DFT results

Task: estimate the DFT-PBEsol result for InSbSe2 [No. 166].
Answer: volume of the conventional unit cell (hexagonal axes, Z = 3) 313.1 Å³

Task: estimate the DFT-r2SCAN result for Ge3Si [No. 11].
Answer: volume of the conventional unit cell 176.2 Å³, number of formula units Z 2 and volume per atom 22.03 Å³

Task: estimate the DFT-r2SCAN result for ScAlCO [P63mc].
Answer: volume of the conventional unit cell (Z = 2) 92.80 Å³

Q: What does DFT-r2SCAN give for In5P2As3 [No. 44]?
A: The volume of the conventional unit cell is 547.1 Å³ and the number of formula units Z is 2.

Task: estimate the DFT-r2SCAN result for SrPd3P [No. 99].
Answer: volume of the conventional unit cell (5 atoms) 94.45 Å³

Q: What does DFT-r2SCAN give for Ruddlesden-Popper Sr2TiO4 [I4/mmm]?
A: The volume of the conventional unit cell (Z = 2) is 190.3 Å³.

Q: What does SevenNet-0 (machine-learned potential) give for h-tungsten trioxide [No. 191]?
A: The volume of the conventional unit cell is 188.4 Å³ and the number of atoms in the cell is 12.

Task: estimate the DFT-PBE result for OsTeS [No. 198].
Answer: volume of the conventional unit cell (Z = 4) 224.8 Å³

Task: estimate the DFT-PBEsol result for NbBC [Cmcm].
Answer: volume of the conventional unit cell 111.4 Å³ and number of formula units Z 4

Task: estimate the r2SCAN+rVV10 result for PbMg2Se3 [P-3m1].
Answer: volume of the conventional unit cell 138.8 Å³, number of atoms in the cell 6 and volume per atom 23.13 Å³

Q: What does WC give for potassium hexafluoroantimonate [No. 225]?
A: The volume of the conventional unit cell (Z = 4) is 758.0 Å³.

Task: estimate the vdW-DF3-opt2 result for LaTe3 [Cmcm].
Answer: volume of the conventional unit cell 510.1 Å³, number of formula units Z 4 and volume per atom 31.88 Å³

Task: estimate the DFT-r2SCAN result for Rb6W2O9 [No. 87].
Answer: volume of the conventional unit cell 746.3 Å³ and number of atoms in the cell 34

Q: What does DFT-r2SCAN give for Ag2HgSnS4 [No. 31]?
A: The volume of the conventional unit cell is 395.7 Å³, the number of atoms in the cell is 16 and the volume per atom is 24.73 Å³.

Task: estimate the r2SCAN+rVV10 result for TlBi2Te4 [No. 166].
Answer: volume of the conventional unit cell (hexagonal axes) 712.3 Å³ and number of atoms in the cell 21

Q: What does DFT-r2SCAN give for TlAgMgHgSe4 [No. 82]?
A: The volume of the conventional unit cell (Z = 2) is 456.6 Å³.